{"compound": "Y3Cu2Al9", "space_group": "#71", "method": "DFT (r2SCAN)", "cell volume (28 atoms) [Å³]": 512.4, "volume per atom [Å³]": 18.30}